Calculated properties

Ca2BN2Cl (space group Pnma) | r²SCAN | Cv(50 K) 19.2 J/(mol K) | Cv(100 K) 56.4 J/(mol K) | Cv(200 K) 97.2 J/(mol K) | Cv(298 K) 114.0 J/(mol K) | Cv(600 K) 134.4 J/(mol K) | Cv(1000 K) 142.8 J/(mol K)
FrCaBO3 (space group P213) | r²SCAN | Cv(50 K) 35.4 J/(mol K) | Cv(100 K) 62.4 J/(mol K) | Cv(200 K) 91.2 J/(mol K) | Cv(298 K) 107.4 J/(mol K) | Cv(600 K) 132.0 J/(mol K) | Cv(1000 K) 142.2 J/(mol K)
rhombohedral CaC₆ | r²SCAN | Cv(50 K) 11.2 J/(mol K) | Cv(100 K) 26.6 J/(mol K) | Cv(200 K) 58.1 J/(mol K) | Cv(298 K) 82.6 J/(mol K) | Cv(600 K) 130.2 J/(mol K) | Cv(1000 K) 154.7 J/(mol K)
BiRhTiO₆ (space group P312) | r²SCAN | Cv(50 K) 27.0 J/(mol K) | Cv(100 K) 70.2 J/(mol K) | Cv(200 K) 138.6 J/(mol K) | Cv(298 K) 174.6 J/(mol K) | Cv(600 K) 209.7 J/(mol K) | Cv(1000 K) 218.7 J/(mol K)
Ba₄AlSbO₈ (space group Cmmm) | r²SCAN | Cv(50 K) 60 J/(mol K) | Cv(100 K) 141 J/(mol K) | Cv(200 K) 242 J/(mol K) | Cv(298 K) 288 J/(mol K) | Cv(600 K) 332 J/(mol K) | Cv(1000 K) 343 J/(mol K)
MgHf₂O₅ (space group Cmcm) | r²SCAN | Cv(50 K) 22.4 J/(mol K) | Cv(100 K) 61.6 J/(mol K) | Cv(200 K) 120.0 J/(mol K) | Cv(298 K) 152.0 J/(mol K) | Cv(600 K) 184.8 J/(mol K) | Cv(1000 K) 193.6 J/(mol K)
TlPrTe₂ (space group R3̄m) | r²SCAN+rVV10 | Cv(50 K) 64.8 J/(mol K) | Cv(100 K) 88.0 J/(mol K) | Cv(200 K) 96.4 J/(mol K) | Cv(298 K) 98.4 J/(mol K) | Cv(600 K) 99.6 J/(mol K) | Cv(1000 K) 99.6 J/(mol K)
KNaNbOF₅ (space group Pna2₁) | r²SCAN | Cv(50 K) 49.5 J/(mol K) | Cv(100 K) 107.1 J/(mol K) | Cv(200 K) 164.7 J/(mol K) | Cv(298 K) 189.9 J/(mol K) | Cv(600 K) 213.3 J/(mol K) | Cv(1000 K) 220.5 J/(mol K)
Zn₂AlO₂N (space group Cmc2₁) | r²SCAN | Cv(50 K) 15.6 J/(mol K) | Cv(100 K) 42.6 J/(mol K) | Cv(200 K) 84.6 J/(mol K) | Cv(298 K) 109.2 J/(mol K) | Cv(600 K) 136.8 J/(mol K) | Cv(1000 K) 144.6 J/(mol K)
Sr2YAgSe4 (space group P2/m) | r²SCAN+rVV10 | Cv(50 K) 92.8 J/(mol K) | Cv(100 K) 156.8 J/(mol K) | Cv(200 K) 187.2 J/(mol K) | Cv(298 K) 193.6 J/(mol K) | Cv(600 K) 198.4 J/(mol K) | Cv(1000 K) 199.2 J/(mol K)
HgIBr (space group Cmc2₁) | r²SCAN+rVV10 | Cv(50 K) 51.6 J/(mol K) | Cv(100 K) 65.1 J/(mol K) | Cv(200 K) 71.7 J/(mol K) | Cv(298 K) 73.5 J/(mol K) | Cv(600 K) 74.4 J/(mol K) | Cv(1000 K) 74.7 J/(mol K)
LaB₂O₄F (space group Pbca) | r²SCAN | Cv(50 K) 24.8 J/(mol K) | Cv(100 K) 60.0 J/(mol K) | Cv(200 K) 101.6 J/(mol K) | Cv(298 K) 126.4 J/(mol K) | Cv(600 K) 166.4 J/(mol K) | Cv(1000 K) 184.8 J/(mol K)
CuIn₂SeS₃ (space group P1) | r²SCAN | Cv(50 K) 59.5 J/(mol K) | Cv(100 K) 107.1 J/(mol K) | Cv(200 K) 149.8 J/(mol K) | Cv(298 K) 162.4 J/(mol K) | Cv(600 K) 171.5 J/(mol K) | Cv(1000 K) 173.6 J/(mol K)
Bi2MnSe4 (space group C2/m) | r²SCAN+rVV10 | Cv(50 K) 84.0 J/(mol K) | Cv(100 K) 138.6 J/(mol K) | Cv(200 K) 163.8 J/(mol K) | Cv(298 K) 169.4 J/(mol K) | Cv(600 K) 173.6 J/(mol K) | Cv(1000 K) 174.3 J/(mol K)
La3Ni (space group Pnma) | r²SCAN | Cv(50 K) 68.8 J/(mol K) | Cv(100 K) 90.0 J/(mol K) | Cv(200 K) 97.2 J/(mol K) | Cv(298 K) 98.4 J/(mol K) | Cv(600 K) 99.6 J/(mol K) | Cv(1000 K) 99.6 J/(mol K)
smithsonite (ZnCO3) (space group R-3c) | r²SCAN | Cv(50 K) 10.0 J/(mol K) | Cv(100 K) 34.0 J/(mol K) | Cv(200 K) 62.0 J/(mol K) | Cv(298 K) 77.5 J/(mol K) | Cv(600 K) 103.0 J/(mol K) | Cv(1000 K) 115.0 J/(mol K) [measured: heat capacity 80.1 J/(mol K) (smithsonite, 298 K)]